Simulation summary

tetragonal Mg₂NaCsP₂ in P4mm, no. 99 / PBEsol (remark: doubtful) / mean clamped-ion dielectric constant 6.700 / long-wavelength refractive index n_∞ averaged over polarisation directions 2.588
orthorhombic ScErS₃ in Pnma, no. 62 / r²SCAN / electron density-of-states effective mass 2.0 m₀ / N_c at room temperature 7.1e+19 cm^-3 / energy separation between the two lowest conduction bands 0.00 eV / hole mass 0.64 m₀ / hole density-of-states effective mass 0.87 m₀ / effective density of states for holes at room temperature 2.1e+19 cm^-3
Nb5Si3 in I4/mcm / r²SCAN / root-mean-square displacement of Nb along one axis at 298 K 0.057 angstrom / root-mean-square displacement of Si along one axis at 298 K 0.067 angstrom
MgSi0.75Ge0.25P2 in I-42d, random alloy / r²SCAN / mean nearest-neighbour Si–P distance 2.26 angstrom / mean nearest-neighbour Ge–P distance 2.33 angstrom
hexagonal Al₆IrSi₂ in P-62m, no. 189, (10-10) facet, 17.3 Å thin film / PET-OMat-S (machine-learned potential) / surface energy per unit area 0.77 J m⁻²
tetragonal Rh₄TiLa₂Ge₃ in P-4m2, no. 115 / r²SCAN / L* value 76 / CIE 1976 a* coordinate -1 / CIELAB b* 2 / chroma in the CIE L*a*b* colour space 2
triclinic C₁₃H₁₃NO₆ in P-1, no. 2 / r2SCAN+rVV10 / effective hole mass along a direction 11 degrees from the crystallographic b axis 1.9 m₀ / valence-band hole effective mass at an angle of 17° to the reciprocal axis a* 4.7 m₀ / m* of holes at 2° from the normal to (001) 32 m₀
tetragonal SnGa₂CdAs₄ in I-42m, no. 121, positive charge carriers (holes) / HSE06 + spin-orbit coupling / thermopower at room temperature for a doping level of 1e+18 cm⁻³ 378 uV/K / thermopower at room temperature for a doping level of 1e+19 cm⁻³ 216 uV/K / thermopower at room temperature for a doping level of 1e+20 cm⁻³ 99 uV/K / thermopower at room temperature for a doping level of 1e+21 cm⁻³ 39 uV/K
tetragonal Pt₂Li₅H₉ in I4/mcm, no. 140 / r²SCAN / mean on-site force constant Φ_ii of Li 36 N/m / mean on-site force constant Φ_ii of Pt 377 N/m / mean on-site force constant Φ_ii of H 91 N/m
orthorhombic AuNiLa₂ in Pmn2₁, no. 31 / r²SCAN / gold 5d occupation number per atom 9.5 / band center ε_5d − E_F of occupied Au states -5.25 eV
rhombohedral BiSiSe₃ in R-3, no. 148, Se-site Cl (Cl_Se) / r2SCAN+rVV10 with HSE06 band edges / (+1/-1) thermodynamic transition level above the valence band edge 0.74 eV / (+1/-1) thermodynamic transition level below the conduction band edge 0.56 eV
1L-In2Se3-tet/1L-SiH / r2SCAN+rVV10 / areal binding energy 7.97 meV Å⁻² / separation between the two sheets 2.78 angstrom / interface dipole energy -0.00312 eV
hexagonal AcBr₃ in P6₃/m, no. 176, positive charge carriers (holes) / r2SCAN + spin-orbit coupling / thermopower at room temperature for a doping level of 1e+18 cm⁻³ 623 uV/K / thermopower at room temperature for a doping level of 1e+19 cm⁻³ 426 uV/K / thermopower at room temperature for a doping level of 1e+20 cm⁻³ 234 uV/K / thermopower at room temperature for a doping level of 1e+21 cm⁻³ 81 uV/K
tetragonal HgNaCsTe₂ in I-4m2, no. 119 / WC / bulk elastic modulus 19 GPa
cubic TiSi in P2₁3, no. 198, using the MnSi cell parameters / PBEsol+DMFT / largest paramagnetic-state d-shell local moment at long times 0.139 μ_B / maximum equal-time d-shell moment 1.661 μ_B / quasiparticle mass renormalization 1.108
α-GeTe, Ge-site C (C_Ge), in the growth regime where the defect forms most readily / r2SCAN+rVV10 with HSE06 band edges / defect formation energy of the +2 charge state for E_F at the valence band edge 4.69 eV / defect formation energy of the +1 charge state for E_F at the valence band edge 4.17 eV / defect formation energy of the -1 charge state for E_F at the valence band edge 4.77 eV
monoclinic KH₂PO₃S in Cm, no. 8 / PBEsol (remark: doubtful) / direction-averaged hole mass m_h (harmonic mean) 6.846 m₀
cubic Sn₃Co₁₃ in Pm-3m, no. 221 / r²SCAN / electronic DOS in a window of about ±0.4 eV centered on the Fermi energy 0.733 states/eV per atom / spin polarization near the Fermi level -58.20 % / highest spin moment of any atom 2.133 μ_B
GdAuOSe in Cmme / r²SCAN / ΔE_f -2.08 eV per atom
tetragonal Al₄AuCo₃ in P4/mmm, no. 123 / r²SCAN / V_zz(Al) -0.46 ×10²¹ V/m² / asymmetry parameter η of the Al EFG tensor 0.21 / Al quadrupolar coupling constant C_Q (absolute value) 1.63 MHz / highest ν_NQR(Al) 0.486 MHz
orthorhombic Au₆TiSc in Pmm2, no. 25 / r²SCAN / Ti magnetic moment 0.49 μ_B
Cs2RbUCl6 in Pmmn / r2SCAN+U shifted to the HSE06 gap / calculated absorption onset energy minus bandgap 0.35 eV / photon energy at which the direct absorption coefficient reaches 10 μm⁻¹ 3.23 eV / α_dir(589 nm) 0.00 per μm / maximum theoretical PV efficiency for a 0.5-micrometer-thick absorber (direct absorption only) 3.7 %
monoclinic NiMg₁₁Sr in C2/m, no. 12 / r²SCAN / nickel 3d occupation number per atom 9.1 / band center ε_3d − E_F of occupied Ni states -1.31 eV
PbSeO4 in P21/c, at 300 K / r²SCAN / median phonon MFP for thermal transport 6.4 nm / v_median of heat-carrying phonons 1.5 km/s / median phonon scattering time for heat-carrying modes 3.6 ps
monoclinic BiTe₂ in C2/m, no. 12 / HSE06 + spin-orbit coupling / intrinsic σ/τ along the most conductive axis at room temperature 0.13 ×10¹⁸ per Ω m s / intrinsic σ/τ along the most conductive axis at 600 K 1.4 ×10¹⁸ per Ω m s / intrinsic σ/τ along the most conductive axis at 900 K 4.2 ×10¹⁸ per Ω m s / undoped electrical conductivity over relaxation time along the second principal axis at room temperature 0.060 ×10¹⁸ per Ω m s / undoped electrical conductivity over relaxation time along the second principal axis at 600 K 0.76 ×10¹⁸ per Ω m s / undoped electrical conductivity over relaxation time along the second principal axis at 900 K 2.7 ×10¹⁸ per Ω m s
F-43m ScPtSb(100) on Fd-3m Si(100), fit 4 / r2SCAN+rVV10 with HSE06 band edges / hole barrier from ScPtSb into Si 0.707 eV / electron barrier from Si into ScPtSb 0.368 eV
orthorhombic Sn₂MgCaO₆ in Imm2, no. 44 / MACE-MPA-0+D3(BJ) (machine-learned potential) / G_VRH 75.35 GPa / polycrystalline Young's modulus (Hill) 196.2 GPa / maximum zone-centre vibrational frequency of the computational cell 718.7 cm^-1 / Poisson's ratio (Voigt–Reuss–Hill average) 0.302 / longitudinal sound velocity v_l (polycrystalline) 6.971 km/s / S-wave velocity of the polycrystalline material 3.715 km/s
corundum (Al₂O₃), O-site F paired with a H interstitial defect (F_O–Hᵢ) / HSE06 (remark: a lower state of F_O–H_i(+3) may be missing) / defect magnetic moment μ in the q = +3 state 1 μ_B
takedaite (Ca₃B₂O₆), Ca-site Pr (Pr_Ca), in the growth regime where the defect forms most readily / r2SCAN with HSE06 band edges / defect formation energy of the +1 charge state for E_F at the valence band edge -3.89 eV / defect formation energy of the -1 charge state for E_F at the valence band edge 6.94 eV
tetragonal IrRhCo₂ in I-4m2, no. 119 / r²SCAN / asymmetry parameter η of the Rh EFG tensor 0.00
trigonal CrPbSbO₆ in P-31c, no. 163 / r2SCAN+U / electron density-of-states effective mass 0.25 m₀ / N_c at room temperature 3.1e+18 cm^-3 / separation between the lowest conduction band and the next one of the same spin 1.23 eV / hole mass 5.5 m₀ / hole density-of-states effective mass 5.8 m₀ / effective density of states for holes at room temperature 3.5e+20 cm^-3
defect chalcopyrite Al₂CdTe₄ / LAK (remark: doubtful: it includes the strain energy of another functional's geometry) / ΔE_f -0.54 eV per atom